DFT results

compound  symmetry  system  theory  result
monoclinic HfVF6  C2/m  -  r2SCAN+U  avg. Bader charge (Hf) 2.93 e; avg. Bader charge (V) 1.68 e; avg. Bader charge (F) -0.77 e
orthorhombic CaTi2O5  Pbam  point defect H_i  r2SCAN with HSE06 band edges  E_ZPL (hole capture, initial charge 0) 3.69 eV; Franck–Condon shift for hole capture at charge 0 0.65 eV; ⟨ħω⟩ (h⁺ capture, initial q = 0) 83 meV; lower-bound estimate of the Huang–Rhys parameter S for hole trapping in charge state 0 7.8; classical nonradiative hole-trapping barrier (defect charge 0 before capture) 3.58 eV; emission maximum assuming radiative hole capture by a center of charge 0 3.05 eV